crystal & space group & functional & result \\
\hline
wurtzite BeSe & - & r2SCAN meta-GGA & unit cell volume (4 atoms) 69.09 Å³ \\
BeCdSi2P4 & I-4 & r2SCAN+D3(BJ) & unit cell volume (16 atoms) 297.9 Å³ \\
Rh₃Ge₂ & P3̄m1, trigonal & r2SCAN meta-GGA & unit cell volume (Z = 1) 75.00 Å³; volume per atom 15.00 Å³ \\
cubic ZrO₂ & Fm3̄m, cubic & DFT (PBEsol) & unit cell volume (Z = 4) 130.4 Å³ \\
orthorhombic CaGe₂O₅ & - & HSE06 hybrid DFT & unit cell volume (32 atoms) 347.5 Å³ \\
LuSc₅N₆ & P3̄m1, trigonal & HSE06 hybrid DFT & unit cell volume (12 atoms) 139.9 Å³ \\
RbAgSiCl₆ & P312, trigonal & rMS-RPBEl & unit cell volume (Z = 1) 297.6 Å³ \\
BaMg₂Sb₂ & P3̄m1, trigonal & r2SCAN meta-GGA & unit cell volume (Z = 1) 162.8 Å³ \\
Cu₃AgGe₂S₄Se₂ & P1, triclinic & r2SCAN meta-GGA & unit cell volume 243.4 Å³; number of formula units Z 1 \\
γ′-TaCo₃ & - & PET-OMat-S (machine-learned potential) & unit cell volume 48.05 Å³; number of formula units Z 1 \\
Y₂MoRu₅B₂ & P4/mbm, tetragonal & r2SCAN meta-GGA & unit cell volume 283.8 Å³; number of atoms in the cell 20; volume per atom 14.19 Å³ \\
MgZnO₂ & Pmm2, orthorhombic & DFT (PBEsol) & unit cell volume 114.6 Å³; number of formula units Z 3 \\